Simulation summary

At the r2SCAN+rVV10 and r2SCAN level, monoclinic C9H17NO6 [P21, monoclinic] shows a band center of the strongest IR absorption of 1845 cm-1, an intensity of the strongest IR band of 1991 km/mol, a total infrared absorption intensity of 16895 km/mol and a frequency of the highest polar LO mode of 3607 cm-1.